HSE gives Sr₄V₂O₄(Se₂O₅)(SeO₃)₄ (Fdd2) a cell volume of 4113 Å³ and a number of atoms in the cell of 264.
r²SCAN predicts that Ga3AlAs3Sb (Pmm2) has a cell volume (8 atoms) of 194.1 Å³.
GGA-PBEsol predicts that InGaBi2 (P-4m2) has a cell volume of 139.1 Å³, a number of formula units Z of 1 and a volume per atom of 34.77 Å³.
PET-OMat-S (machine-learned potential) gives Ba₄Zn₆TlCdSn₈ (I4̄2m) a cell volume of 1110 Å³ and a number of atoms in the cell of 40.
PET-OMAD-S (machine-learned potential) predicts that K₃P (tripotassium phosphide) (P6₃/mmc) has a cell volume (Z = 2) of 273.1 Å³ and a volume per atom of 34.14 Å³.
rev-vdW-DF2 gives YAgSi (P6₃/mmc) a cell volume of 123.6 Å³ and a number of formula units Z of 2.
r²SCAN predicts that BaCaW₂O₈ (I4̄m2) has a cell volume of 415.0 Å³ and a number of formula units Z of 2.
GGA-PBEsol predicts that Na₂ZnSnCl₆ (R3) has a cell volume (hexagonal axes) of 734.0 Å³, a number of formula units Z of 3 and a volume per atom of 24.47 Å³.